Calculated properties

Task: estimate the r2SCAN result for Ti₃Ta₂N₄ (space group P3̄m1).
Answer: unit cell volume 96.93 Å³ and number of formula units Z 1